Within MACE-MPA-0 (machine-learned potential), tetragonal TiRuNiAl (space group P4mm) is found to have a unit cell volume of 54.10 Å³ and a number of formula units Z of 1.